Computed values

YSbO3 (space group R3m) by MACE-MPA-0+D3(BJ) (machine-learned potential) (remark: doubtful: the cell's symmetry or starting geometry may have kept it from a lower structure) -> unit cell volume (hexagonal axes, 15 atoms) 267.8 Å³